Calculated properties

compound; space group; functional; result
HfZrW4; F-43m; r²SCAN; "unit-cell volume 440.6 Å³; number of atoms in the cell 24"
In3Ga2PAs4; No. 8; SevenNet-l3i5 (machine-learned potential); "unit cell volume 531.4 Å³; number of formula units Z 2"
ZnS2O7; No. 4; GGA-PBE; "conventional cell volume 281.8 Å³; number of formula units Z 2"
TiTaNb6; Amm2; SG4; "unit cell volume 278.9 Å³; number of formula units Z 2"
Ba2Sr4Ca; No. 12; r²SCAN; "cell volume V 812.8 Å³; number of atoms in the cell 14"
PbGePAs; No. 160; PET-MAD-S 1.6+D3(BJ) (machine-learned potential); conventional cell volume (hexagonal axes, Z = 3) 353.4 Å³
V4Cr5; No. 12; SevenNet-l3i5 (machine-learned potential); "unit cell volume 221.6 Å³; number of formula units Z 2"
Y2Cu2SnSi; No. 187; r²SCAN; "volume of the conventional unit cell 122.0 Å³; number of formula units Z 1"
NaNdO2; I41/amd; r²SCAN; unit cell volume (Z = 4) 246.4 Å³
Na3TaS2Se2; No. 42; r2SCANh; "volume of the unit cell 785.8 Å³; number of formula units Z 4"
Cd2SeTe; No. 122; GGA-PBEsol; "unit-cell volume 496.0 Å³; number of atoms in the cell 16"
ZnCdSn4O6; No. 8; GGA-PBE; unit cell volume (24 atoms) 429.7 Å³